Computed values

MS0 run on Ir-Ni-Cu compound IrNiCu in I4mm finished: conventional cell volume (6 atoms) = 71.23 Å³
PBEsol run on RbScSnBr6 in P312 finished: volume of the unit cell (9 atoms) = 337.9 Å³, volume per atom = 37.54 Å³
PBEsol run on rutile MnF2 in P42/mnm finished: cell volume = 77.15 Å³, number of atoms in the cell = 6, volume per atom = 12.86 Å³
r2SCAN run on rubidium strontium chloride (RbSrCl3) in P4/mbm finished: conventional cell volume (Z = 2) = 340.0 Å³
r2SCAN+SOC run on Lu-Au-Sn compound LuAu4Sn in P6/mmm finished: cell volume = 120.2 Å³, number of formula units Z = 1, volume per atom = 20.03 Å³
rev-vdW-DF2 run on tantalum tungsten zirconium carbide (TaWZr2C4) in Pmm2 finished: unit cell volume (8 atoms) = 96.97 Å³
r2SCAN+rVV10 run on Ta-W-Ru compound Ta5WRu6 in Immm finished: volume of the unit cell (24 atoms) = 370.9 Å³, volume per atom = 15.45 Å³
PBEsol+D3(BJ) run on ordered Na1.25Li0.75O in P-43m finished: cell volume V (12 atoms) = 139.4 Å³, volume per atom = 11.61 Å³
r2SCAN run on strontium titanate (SrTiO3) in Amm2 finished: unit cell volume (10 atoms) = 119.9 Å³
MS-PBEl run on GaBP2 in P3m1 finished: unit cell volume = 63.07 Å³, number of formula units Z = 1
PET-OMAD-S (machine-learned potential) run on zinc-blende GaBi in F-43m finished: volume of the conventional unit cell (Z = 4) = 253.1 Å³
HSE06 run on Nb-W-Mo compound NbW4Mo in P-1 finished: volume of the unit cell (Z = 1) = 96.05 Å³, volume per atom = 16.01 Å³